DFT results

Within r2SCAN, SrScH₅ (C2/c, no. 15) is found to have a me* at 9° from [101̄] of 1.2 m_0, a me* at 6° from [101] of 2.5 m_0 and an electron mass parallel to the b-axis of 3.1 m_0. Within r²SCAN+U+rVV10, MnIn₂I₈ (C2/m, no. 12) is found to have an electron effective mass along [100] of 0.34 m_0, an electron mass parallel to the b-axis of 0.50 m_0 and an out-of-plane (⊥ ab) electron effective mass m* of 3.2 m_0. Pb₂O₃ (R3̄c, no. 167) was studied in r2SCAN, where its electron effective mass in the ab plane equals 1.9 m_0 and its electron effective mass along [001] equals 0.72 m_0. Within r2SCAN, Cs2Li2SiO4 (P-1) is found to have a me* at 20° from [110] of 0.40 m_0, a me* at 15° from [011] of 0.67 m_0 and a me* at 18° from [11̄0] of 0.69 m_0. Within r2SCAN, BaSiN₂ (Cmce, no. 64) is found to have an electron effective mass along [001] of 0.80 m_0, an electron effective mass along [100] of 1.1 m_0 and an electron mass parallel to the b-axis of 1.1 m_0. Within r²SCAN+U, Co₃TeO₈ (P6₃mc, no. 186) is found to have an electron effective mass in the ab plane of 10 m_0 and an electron effective mass along [001] of 15 m_0. Within r²SCAN+rVV10, Cs2CeS3 (Cmcm) is found to have an electron effective mass along [001] of 27 m_0. Au₂O₃ (Fdd2, no. 43) was studied in r2SCAN, where its electron effective mass along [100] equals 0.87 m_0, its electron effective mass along [001] equals 1.0 m_0 and its electron mass parallel to the b-axis equals 1.3 m_0.